Computed values

1. L21 Co2GaTi: vdW-DF-cx spin moment at the Co site 0.59 μ_B